At the PET-OMAD-S (machine-learned potential) level, antifluorite Na₂S shows a unit cell volume (12 atoms) of 275.5 Å³.

At the HSE12s level, Sr₂CaInC in P4/mmm, no. 123 shows a unit cell volume (5 atoms) of 154.6 Å³.

According to r²SCAN, β-Mn₂V₂O₇ has a volume of the unit cell of 272.6 Å³, a number of atoms in the cell of 22 and a volume per atom of 12.39 Å³.

According to r2SCAN+D3(BJ), ZnIn₂SnN₄ in I4̄, no. 82 has a unit cell volume of 230.0 Å³ and a number of formula units Z of 2.

At the r²SCAN level, MnPdGe2 in P2/m shows a cell volume (16 atoms) of 260.8 Å³.

At the r2SCAN+rVV10 level, Li₂PbCl₆ in R3̄, no. 148 shows a unit cell volume (hexagonal axes) of 617.0 Å³ and a number of atoms in the cell of 27.

At the r²SCAN level, Ca3Ag5Al6 in Pmmn shows a unit cell volume (28 atoms) of 561.7 Å³.

At the revPBE+D3 level, LiIn in Fd-3m shows a volume of the conventional unit cell of 301.0 Å³ and a number of formula units Z of 8.